Calculated properties

Q: What does r²SCAN+rVV10 give for platinum(IV) oxide [R-3m]?
A: The cell volume (hexagonal axes) is 208.4 Å³, the number of formula units Z is 6 and the volume per atom is 11.58 Å³.

Task: estimate the DFT (r2SCAN) result for Rh5Au4 [I4/mmm].
Answer: unit cell volume 278.1 Å³ and number of atoms in the cell 18

Task: estimate the r²SCAN+D4 result for bismuth oxyselenide [I4/mmm].
Answer: unit cell volume 183.9 Å³ and number of atoms in the cell 10

Task: estimate the r²SCAN+D3(BJ)-ATM result for AcLuS3 [Cmcm].
Answer: unit-cell volume 490.4 Å³ and number of formula units Z 4

Task: estimate the DFT-PBEsol result for AuLi2PSe4 [I-42m].
Answer: unit cell volume 359.2 Å³ and number of formula units Z 2

Q: What does r²SCAN+rVV10 give for KBiSe2 [R-3m]?
A: The cell volume (hexagonal axes) is 359.8 Å³ and the number of atoms in the cell is 12.

Q: What does revPBE+D3(BJ) give for Zn5Se4Te [I-4m2]?
A: The unit-cell volume is 469.5 Å³ and the number of formula units Z is 2.

Q: What does DFT (r2SCAN) give for Cd5S2SeTe2 [Cm]?
A: The volume of the unit cell is 594.9 Å³ and the number of formula units Z is 2.

Task: estimate the DFT (r2SCAN) result for Li4SiO4 [P-43m].
Answer: unit cell volume 76.23 Å³ and number of formula units Z 1

Task: estimate the r²SCAN+rVV10 result for Ge11Sb [P-4m2].
Answer: unit cell volume (Z = 1) 286.7 Å³

Q: What does DFT-PBEsol give for Sr5Bi2OSe [P4/mmm]?
A: The unit cell volume is 281.3 Å³ and the number of formula units Z is 1.

Q: What does DFT (r2SCAN) give for PtAl5 [P-3m1]?
A: The unit cell volume (6 atoms) is 93.99 Å³.

Task: estimate the DFT (r2SCAN) result for orthorhombic perovskite lanthanum gallium oxide.
Answer: volume of the unit cell (Z = 4) 237.2 Å³

Task: estimate the optB86b-vdW result for SiS2F12 [R-3].
Answer: unit cell volume (hexagonal axes, 45 atoms) 598.5 Å³ and volume per atom 13.30 Å³

Task: estimate the DFT (r2SCAN) result for ordered CaGe0.5Si0.5 [Amm2].
Answer: volume of the unit cell (8 atoms) 193.1 Å³ and volume per atom 24.14 Å³

Task: estimate the r²SCAN+rVV10 result for Ba2Pd [R-3m].
Answer: cell volume (hexagonal axes) 402.0 Å³ and number of atoms in the cell 9

Task: estimate the DFT (r2SCAN) result for LaTc2Ga2C [P4/mmm].
Answer: unit cell volume 98.34 Å³, number of atoms in the cell 6 and volume per atom 16.39 Å³

Task: estimate the DFT-PBEsol result for LiC [Immm].
Answer: volume of the unit cell (8 atoms) 92.58 Å³

Task: estimate the DFT (r2SCAN) result for V8Nb [I4/mmm].
Answer: conventional cell volume (Z = 2) 249.4 Å³

Q: What does DFT (r2SCAN) give for PrCo2Ni3 [Pmma]?
A: The unit cell volume is 170.4 Å³, the number of formula units Z is 2 and the volume per atom is 14.20 Å³.

Task: estimate the r²SCAN+D3(BJ) result for C10H10Cl2HgN6O2 [P-1].
Answer: unit cell volume (Z = 1) 337.8 Å³

Q: What does r²SCAN+rVV10 give for Cu2GaAlTe4 [I-4]?
A: The unit cell volume is 431.5 Å³, the number of formula units Z is 2 and the volume per atom is 26.97 Å³.

Task: estimate the DFT (r2SCAN) result for Mg13TlPb5 [P3m1].
Answer: conventional cell volume 490.0 Å³ and number of formula units Z 1

Task: estimate the DFT-PBE result for L10 AgAu [P4/mmm].
Answer: cell volume (2 atoms) 35.98 Å³